Task: estimate the r²SCAN result for an interstitial He atom in Hf2InN (P63/mmc).
Answer: binding energy of a single interstitial He atom -3.11 eV, V(host + one He atom) − V(host) 5.6 Å³ and He-induced change in net cell magnetic moment (one atom added) 0.00 μ_B

Q: What does r²SCAN give for an interstitial He atom in NbP (I41md)?
A: The binding energy of a single interstitial He atom is -3.31 eV, the V(host + one He atom) − V(host) is 4.6 Å³ and the He-induced change in net cell magnetic moment (one atom added) is 0.00 μ_B.